First-principles data

DFT (r2SCAN) predicts that Br2Sr (Pca21, no. 29) has a net moment of 0.00 μB/formula unit.

DFT (r2SCAN) gives AgCr2Pt9 (P4/mmm, no. 123) a net moment of 0.00 μB/formula unit.